{"compound": "SrZnAsI", "space_group": "R-3m", "system": "on the lattice of CaZnAsI", "method": "rVV10", "lowest optical-branch frequency at the BZ center (negative for an imaginary mode) [cm⁻¹]": 24.44}
{"compound": "FeCo₃Cu₂", "space_group": "P2/m", "method": "r²SCAN", "lowest optical-branch frequency at the BZ center (negative for an imaginary mode) [cm⁻¹]": -47.46}
{"compound": "NbPd2Al", "space_group": "P4/mmm", "system": "at 8 GPa", "method": "r²SCAN", "lowest optical-branch frequency at the BZ center (negative for an imaginary mode) [cm⁻¹]": 124.3}
{"compound": "InGa₂AlSb₄", "space_group": "C2/m", "method": "r²SCAN", "lowest optical-branch frequency at the BZ center (negative for an imaginary mode) [cm⁻¹]": 38.38}
{"compound": "GeSi10C", "space_group": "P3m1", "system": "-1% biaxial strain in the (0001) plane", "method": "MACE-MPA-0 (machine-learned potential)", "lowest optical-branch frequency at the BZ center (negative for an imaginary mode) [cm⁻¹]": 58.34}
{"compound": "KLiSe", "space_group": "P-6m2", "method": "PET-MAD-S 1.6+D3(BJ) (machine-learned potential)", "lowest optical-branch frequency at the BZ center (negative for an imaginary mode) [cm⁻¹]": 115.3, "κ_l,avg (300 K) [W/m·K]": 3.871, "300 K lattice thermal conductivity (LTC) transverse to the c axis [W/m·K]": 4.704, "c-axis lattice thermal conductivity at room temperature [W/m·K]": 2.205, "isotopically pure lattice thermal conductivity κ_pure at room temperature, averaged over x, y and z [W/m·K]": 4.100}
{"compound": "ZrTe", "space_group": "P4/nmm", "system": "+1.2% biaxial strain in the (001) plane", "method": "r²SCAN+D3(BJ)", "lowest optical-branch frequency at the BZ center (negative for an imaginary mode) [cm⁻¹]": 50.47}
{"compound": "VPtAl2", "space_group": "P4/mmm", "method": "PET-MAD-S 1.6 (machine-learned potential)", "lowest optical-branch frequency at the BZ center (negative for an imaginary mode) [cm⁻¹]": 108.3}
{"compound": "MgYAu2Hg2", "space_group": "P-3m1", "method": "r²SCAN", "lowest optical-branch frequency at the BZ center (negative for an imaginary mode) [cm⁻¹]": 32.57}
{"compound": "LaNiAuGa", "space_group": "R3m", "method": "r²SCAN", "lowest optical-branch frequency at the BZ center (negative for an imaginary mode) [cm⁻¹]": 87.73}
{"compound": "Cu₂GaAlSe₄", "space_group": "I-4", "system": "+5.4% shear strain between [110] and [001]", "method": "r²SCAN", "lowest optical-branch frequency at the BZ center (negative for an imaginary mode) [cm⁻¹]": 64.94}
{"compound": "LiZnPO₄", "space_group": "I-4", "system": "-1% uniaxial strain along [100]", "method": "GGA-PBEsol", "lowest optical-branch frequency at the BZ center (negative for an imaginary mode) [cm⁻¹]": 164.9, "average high-frequency dielectric constant": 2.753, "polarization-averaged long-wavelength refractive index": 1.659}
{"compound": "ZrTaAg", "space_group": "P4/nmm", "method": "PET-OMAD-S (machine-learned potential)", "lowest optical-branch frequency at the BZ center (negative for an imaginary mode) [cm⁻¹]": 78.73}
{"compound": "YNbSe₄", "space_group": "C2/c", "system": "-1% biaxial strain in the (010) plane", "method": "PET-MAD-S 1.6 (machine-learned potential)", "lowest optical-branch frequency at the BZ center (negative for an imaginary mode) [cm⁻¹]": 58.51}
{"compound": "ZnGa₂GeO₆", "space_group": "P-3m1", "method": "BEEF-vdW", "lowest optical-branch frequency at the BZ center (negative for an imaginary mode) [cm⁻¹]": 46.66}
{"compound": "BaTeI", "space_group": "Immm", "method": "PET-MAD-S 1.6 (machine-learned potential)", "lowest optical-branch frequency at the BZ center (negative for an imaginary mode) [cm⁻¹]": 31.87, "κ_l,avg (300 K) [W/m·K]": 1.095, "isotopically pure lattice thermal conductivity κ_pure at room temperature, averaged over x, y and z [W/m·K]": 1.097}